Computed values

r2SCAN gives ordered CuGaSe1.5S0.5 (C2) a max. thickness-shear k² of 0.0 %, a largest effective transverse piezoelectric coefficient of a clamped film of 0.05 C/m² and an energy-harvesting figure of merit FOM_max of 0 GPa.

r2SCAN predicts that Li2ZnSnS4 (Pc) has a max. thickness-shear k² of 2.6 %, a largest effective transverse piezoelectric coefficient of a clamped film of 0.27 C/m² and an energy-harvesting figure of merit FOM_max of 1.1 GPa.

r2SCAN+rVV10 and r2SCAN predicts that ordered Hf0.5Zr0.5Se0.5S2.5 (Pm) has a max. thickness-shear k² of 0.4 %, a largest effective transverse piezoelectric coefficient of a clamped film of 0.12 C/m² and an energy-harvesting figure of merit FOM_max of 0.12 GPa.